First-principles data

| formula | space group | method | result |
|---|---|---|---|
| orthorhombic CrMn2P3Rb3 | #67 | r2SCAN | total magnetic moment per atom 0.0 μ_B/atom |
| ZnTiTa2O8 | P2 | r2SCANh | volume per atom 11 Å³ per atom |
| rhombohedral N2ScTi | #166 | r2SCAN, from the optical spectrum | intraband plasma energy ħω_p 4.14 eV |
| rhombohedral CaHf2O2 | #166 | r2SCAN | total magnetic moment per atom 0.0 μ_B/atom |